Computed values

Crystal  Symmetry  System  Theory  Remark  Net magnetic moment [μB per atom]
CuBSeS  Cc  -  r²SCAN+rVV10  -  0.00
BaSb2O6  P-31m, no. 162  -  DFT (r2SCAN)  -  0.00
RbSnIO6  P6_322, no. 182  -  hybrid DFT (HSE06)  -  0.00
L12 TiCo3  Pm-3m  +1.5% biaxial strain in the (001) plane, other dimensions held  SOGGA  -  0.66
PbNi2F6  P-31m, no. 162  -  r²SCAN+U  the magnetic order is undecided  0.00
Fe2TiO5  C2/c  -  hybrid DFT (HSE06)  -  0.00
TiVO4  Cmmm, no. 65  -  DFT (r2SCAN)  -  0.17
TiSiO4  F-43m, no. 216  -  DFT (r2SCAN)  -  0.00
TlCrIrO6  P312, no. 149  -  DFT (r2SCAN)  -  0.00
RbCd2PuCl8  P-1, no. 2  -  r²SCAN+rVV10  -  0.42
BiInS3  Pnma, no. 62  -  DFT (r2SCAN)  -  0.00
ZnIrTeO6  P-31c  -  DFT (r2SCAN)  -  0.00
Ca6PuO8  Fm-3m, no. 225  -  DFT (r2SCAN)  -  0.27
La2Sc2Sn2O  I4/mmm, no. 139  -  DFT (r2SCAN)  -  0.26
Cu3TaNbO8  P1, no. 1  -  DFT (r2SCAN)  -  0.00
YZr4N5  C2/m, no. 12  -  DFT (r2SCAN)  -  0.00